DFT results

Task: estimate the EAM (force field) result for Ti4MoPt (space group No. 123).
Answer: unit cell volume 101.2 Å³ and number of atoms in the cell 6

Task: estimate the PET-OMat-S+D3(BJ) (machine-learned potential) result for KNaH2Se2 (space group No. 6).
Answer: unit cell volume 129.8 Å³, number of formula units Z 1 and volume per atom 21.63 Å³

Task: estimate the r²SCAN result for ZnSiO3 (space group No. 160).
Answer: unit cell volume (hexagonal axes, 15 atoms) 140.9 Å³

Q: What does SevenNet-l3i5 (machine-learned potential) give for PbTiO2Te (space group No. 123)?
A: The unit cell volume (5 atoms) is 95.47 Å³.

Task: estimate the SCAN result for Ga2AlP2As (space group No. 156).
Answer: unit cell volume (6 atoms) 127.6 Å³

Q: What does GGA-PBEsol give for NaHF2 (space group No. 58)?
A: The unit cell volume is 89.81 Å³ and the number of formula units Z is 2.

Q: What does GGA-PBEsol give for RbNa2Li3P2 (space group No. 166)?
A: The unit cell volume (hexagonal axes, 24 atoms) is 549.4 Å³.

Task: estimate the r²SCAN result for Pa3Mn2Al3 (space group No. 63).
Answer: unit cell volume (Z = 4) 648.0 Å³ and volume per atom 20.25 Å³

Task: estimate the r²SCAN result for BaZr2CoNiBiSb2 (space group P3m1).
Answer: unit cell volume (Z = 1) 194.8 Å³

Task: estimate the r²SCAN+D3(BJ) result for HgAlBr4 (space group No. 2).
Answer: unit cell volume (12 atoms) 373.6 Å³

Q: What does r²SCAN give for Sr4La2Bi2Mg3NiTa4O24 (space group No. 2)?
A: The unit cell volume is 504.8 Å³ and the number of formula units Z is 1.

Task: estimate the r²SCAN+rVV10 result for K2S2O7 (space group No. 5).
Answer: unit cell volume 349.4 Å³, number of formula units Z 2 and volume per atom 15.88 Å³

Q: What does GGA-PBEsol give for In8Sn3 (space group No. 12)?
A: The unit cell volume (Z = 2) is 568.5 Å³.

Q: What does PBE+U give for CaLa3Co4O12 (space group No. 204)?
A: The unit cell volume (40 atoms) is 461.2 Å³.

Q: What does GGA-PBEsol give for HfTiRuCo (space group P4mm)?
A: The unit cell volume (Z = 1) is 58.24 Å³.

Task: estimate the HSE result for Rb4GaI5 (space group No. 79).
Answer: unit cell volume (20 atoms) 983.1 Å³

Task: estimate the r²SCAN result for NiSn (space group No. 59).
Answer: unit cell volume 66.37 Å³ and number of atoms in the cell 4

Task: estimate the r²SCAN result for Mg4AlGa3As4O4 (space group No. 1).
Answer: unit cell volume 268.8 Å³ and number of formula units Z 1

Q: What does GGA-PBEsol give for Ga4NPAs2 (space group No. 82)?
A: The unit cell volume is 297.3 Å³ and the number of atoms in the cell is 16.

Q: What does DFT-LDA give for cubic TiS2?
A: The unit cell volume is 859.2 Å³ and the number of atoms in the cell is 48.

Task: estimate the DFT-LDA result for PtAl7 (space group No. 10).
Answer: unit cell volume (8 atoms) 121.4 Å³

Task: estimate the GGA-PBE result for Cs2NaInF6 (space group Fm-3m).
Answer: unit cell volume 745.4 Å³ and number of atoms in the cell 40

Task: estimate the r²SCAN result for Ga2ZrO5 (space group No. 63).
Answer: unit cell volume 386.6 Å³, number of formula units Z 4 and volume per atom 12.08 Å³

Q: What does r²SCAN+rVV10 give for CaAlGeN3 (space group Cc)?
A: The unit cell volume (24 atoms) is 299.3 Å³.

Q: What does GGA-PBE give for Fe3AsO7 (space group No. 160)?
A: The unit cell volume (hexagonal axes, 33 atoms) is 421.5 Å³.

Task: estimate the GGA-PBE result for MgNi2In (space group No. 139).
Answer: unit cell volume (Z = 2) 118.2 Å³

Q: What does GFN1-xTB (tight binding) give for TiS (space group No. 189) (remark: doubtful: it relaxed to a cell whose proportions differ from the given one's by over 8%)?
A: The unit cell volume (Z = 3) is 111.8 Å³.

Q: What does HSE give for BaLa2O4 (space group No. 227)?
A: The unit cell volume is 1146 Å³ and the number of formula units Z is 8.

Q: What does HSE12s+SOC give for NbWAl (space group No. 74)?
A: The unit cell volume is 196.8 Å³ and the number of atoms in the cell is 12.

Task: estimate the PET-OMAD-S (machine-learned potential) result for LaAg2Al2 (space group I4/mmm) (remark: doubtful: it relaxed to a cell whose proportions differ from the given one's by over 8%).
Answer: unit cell volume 206.6 Å³, number of atoms in the cell 10 and volume per atom 20.66 Å³

Q: What does GGA-PBEsol give for Sr2ZrSnO6 (space group Fm-3m)?
A: The unit cell volume (40 atoms) is 546.3 Å³.

Task: estimate the r²SCAN result for Zr4FeCu3 (space group No. 123).
Answer: unit cell volume (8 atoms) 137.2 Å³ and volume per atom 17.14 Å³